Computed values

DFT-r2SCAN run on Fe4Rh5Pt [P4/mmm] finished: PDOS(EF) of iron 3d orbitals per eV per atom of Fe = 0.64, PDOS(EF) of rhodium 4d orbitals per eV per atom of Rh = 0.31, PDOS(EF) of platinum 5d orbitals per eV per atom of Pt = 0.60
DFT-r2SCAN run on C14 zirconium dialuminide finished: CIE L* = 78, CIE a* = 0.00, CIELAB b* = 0.00, metric chroma C*ab = 1
DFT-HSE06 run on FeMn3O24P6 [#146] finished: calculated energy gap = 0.0 eV
DFT-r2SCAN run on Os/GaSb(110) Schottky junction finished: interface energy E_int = 1.50 J/m²
r2SCAN with HSE06 band edges run on wurtz-stannite CdLi2S4Sn, Vac_Sn, under the most favorable growth conditions for the defect (remark: further charges may be stable) finished: formation energy E_f of the defect with charge +2 for a Fermi level at the top of the valence band = -0.68 eV, formation energy E_f of the defect with charge +1 for a Fermi level at the top of the valence band = 0.77 eV, formation energy E_f of the defect with charge 0 for a Fermi level at the top of the valence band = 2.44 eV, formation energy E_f of the defect with charge -1 for a Fermi level at the top of the valence band = 5.06 eV, formation energy E_f of the defect with charge -2 for a Fermi level at the top of the valence band = 7.33 eV, formation energy E_f of the defect with charge -3 for a Fermi level at the top of the valence band = 10.71 eV
r2SCAN+rVV10 shifted to the HSE06 gap run on AuPSr2 [#225] finished: α at 589 nm (direct transitions only) = 48 per μm, ideal solar cell efficiency for a 0.5 μm thick absorber with direct absorption only = 19.7 %
DFT-r2SCAN run on Ga3La6Pd [#58] finished: mean La Bader volume = 26.4 Å3, mean Pd Bader volume = 29.2 Å3, mean Ga Bader volume = 34.5 Å3
DFT-r2SCAN run on Cr3Fe3PSi2 [#189] finished: largest atom-resolved magnetic moment = 2.72 μB, magnetisation μ0M = 0.00 T, absolute spin polarisation at the Fermi level = 0.00 %
DFT-r2SCAN run on BCoTa [#59] finished: Ta 5d PDOS per atom integrated over occupied states = 3.9, centroid of the occupied Ta 5d PDOS (EF = 0) = -3.41 eV, Co 3d PDOS per atom integrated over occupied states = 7.8, centroid of the occupied Co 3d PDOS (EF = 0) = -2.57 eV, B 2p PDOS per atom integrated over occupied states = 2.8, centroid of the occupied B 2p PDOS (EF = 0) = -3.98 eV
DFT-r2SCAN run on 6H-Ba3O9Ru2Sm finished: electric field gradient (EFG) Vzz at ruthenium nuclei = -9.86 ×10²¹ V/m², asymmetry parameter of the electric field gradient at Ru = 0.08, unsigned quadrupole coupling constant (QCC) of Ru = 110 MHz, highest pure quadrupole resonance frequency of ruthenium = 32.9 MHz
r2SCAN+rVV10 with HSE06 band edges run on film of Pd2B(110) on KAs(001) (remark: this method failed a lab check: a barrier's change between two metals on one substrate) finished: ΦBn = 0.82 eV, ΦBp = 0.53 eV
mBEEF run on W2P3 [P-6m2] finished: mean atomic volume = 15 Å³ per atom
DFT-r2SCAN run on C3S3Ti2Zr4 [#15] finished: density of electronic states at εF = 0.20 per eV per atom
r2SCAN with HSE06 band edges run on Ca2HfO4 [#55], N_O, at (x, y, z) = (0.23, 0.04, 0), Wyckoff 4g finished: charge-state transition level (−/0) referenced to the VBM = 2.01 eV, charge-state transition level (−/0) under the CBM = 3.46 eV
DFT-PBEsol run on Cs2HSbSn [#2] finished: lattice constant a = 4.512 Å, lattice constant b = 7.326 Å, unit-cell edge length c = 11.50 Å
DFT-HSE06 run on glassy gallium-oxygen (40 at.% Ga and 60 at.% O), W_Ga (remark: this method failed its lab check; a learned potential made the glass; often metastable) finished: std. dev. of the +1/0 charge transition level (above VBM, over sites) = 0.31 eV, std. dev. of the 0/-1 charge transition level (above VBM, over sites) = 0.24 eV, std. dev. of the +2/0 charge transition level (above VBM, over sites) = 0.20 eV